Simulation summary

We ran r2SCAN+SOC on mobile holes (h⁺) in Cs₂Hg₃S₄ (space group Ibam, no. 72) (remark: The holes are so heavy that they may hop rather than move in bands, which the calculation assumes) and found that its highest power factor normalised by the relaxation time at 300 K is 9.0 ×10¹⁰ W/(m K² s), its highest power factor normalised by the relaxation time at 600 K is 15 ×10¹⁰ W/(m K² s) and its highest power factor normalised by the relaxation time at 900 K is 19 ×10¹⁰ W/(m K² s).